Calculated properties

Within PBE+D3, rock-salt lanthanum monosulfide in Fm-3m is found to have a conventional cell volume (8 atoms) of 197.9 Å³ and a volume per atom of 24.73 Å³.

Within rVV10, C2N4O4S3 in C2/c is found to have a unit cell volume of 772.0 Å³, a number of formula units Z of 4 and a volume per atom of 14.85 Å³.

Within MACE-MPA-0 (machine-learned potential), In2Ni4Ir2BC in I4/mmm is found to have a unit-cell volume (Z = 2) of 253.4 Å³.

Within DFT-HSE06, Ba2Sb2O5 in P21/m is found to have a conventional cell volume of 381.1 Å³ and a number of atoms in the cell of 18.

Within DFT-r2SCAN, ScCu2 in I4/mmm is found to have a unit cell volume of 89.58 Å³, a number of formula units Z of 2 and a volume per atom of 14.93 Å³.

PaRbO3 in R-3 was studied in DFT-r2SCAN, where its cell volume (hexagonal axes) equals 602.7 Å³ and its number of atoms in the cell equals 30.

Within SCAN, ω-titanium is found to have a unit cell volume of 51.05 Å³, a number of atoms in the cell of 3 and a volume per atom of 17.02 Å³.

Ga3BN4 in P-43m was studied in PET-OMAD-S (machine-learned potential), where its conventional cell volume (8 atoms) equals 78.17 Å³ and its volume per atom equals 9.771 Å³.

Within PET-MAD-S 1.6 (machine-learned potential), In3NPSb in P3m1 is found to have a unit cell volume of 147.9 Å³ and a number of atoms in the cell of 6.

Within DFT-r2SCAN, CuAsO4 in I-4 is found to have a unit cell volume (Z = 2) of 153.8 Å³.

Within DFT-HSE06, strontium thiogallate in Fddd is found to have a unit-cell volume (224 atoms) of 5340 Å³.

chalcopyrite silver indium telluride was studied in r2SCAN+rVV10, where its cell volume V equals 535.0 Å³ and its number of atoms in the cell equals 16.

Within DFT-r2SCAN, Al3YN4 in I-42m is found to have a conventional cell volume (Z = 2) of 192.8 Å³ and a volume per atom of 12.05 Å³.

Sc7B8O3 in R-3m was studied in DFT-r2SCAN, where its conventional cell volume (hexagonal axes, 54 atoms) equals 557.8 Å³.

Within r2SCAN+rVV10, C12H11FO4S in P-1 is found to have a unit cell volume (Z = 2) of 592.8 Å³.

Hg2SiO4 in I-42d was studied in DFT-HSE06, where its unit cell volume (28 atoms) equals 491.4 Å³ and its volume per atom equals 17.55 Å³.

Co2LiO4 in Imma was studied in PET-OMat-S (machine-learned potential), where its unit cell volume equals 264.4 Å³, its number of atoms in the cell equals 28 and its volume per atom equals 9.443 Å³.

BaMoO4 in I41/amd was studied in DFT (LDA), where its volume of the unit cell (24 atoms) equals 432.3 Å³.

Within r2SCANh, BiPbO2F in P21/m is found to have a volume of the unit cell of 180.7 Å³ and a number of atoms in the cell of 10.

Zn3YSb3 in P63/mmc was studied in DFT-r2SCAN, where its volume of the conventional unit cell (Z = 2) equals 367.1 Å³.

HfRhZn in Cmcm was studied in DFT-r2SCAN, where its unit cell volume (12 atoms) equals 197.5 Å³.

CrTa4C4 in I4/m was studied in DFT-r2SCAN, where its unit cell volume (Z = 2) equals 216.2 Å³ and its volume per atom equals 12.01 Å³.

NiCoCr6Mo2Nb2 in P2/m was studied in MACE-MPA-0 (machine-learned potential), where its unit cell volume (12 atoms) equals 159.1 Å³ and its volume per atom equals 13.26 Å³.

Within PET-OMat-S (machine-learned potential), AlCoSe3 in Cmc21 is found to have a conventional cell volume of 377.8 Å³ and a number of atoms in the cell of 20.